Simulation summary

We ran r2SCAN shifted to the HSE06 gap on Na3NbS4 (space group Fdd2) and found that its zero-frequency electronic refractive index is 2.19, its high-frequency dielectric constant is 4.80, its optical constant n at 589 nm is 2.34, its long-wavelength refractive-index anisotropy is 0.028, its birefringence value (Δn) at λ = 589 nm is 0.037 and its Abbe number V_d is 9.7. When ScRhGa5 (space group P4/mmm) is calculated with r2SCAN, the shear modulus G is 48.7 GPa, the Young's modulus of elasticity is 126 GPa, the lateral contraction ratio ν is 0.30, the mass density is 7.01 g/cm^3, the bulk modulus is 103 GPa and the universal anisotropy factor A_U is 0.44.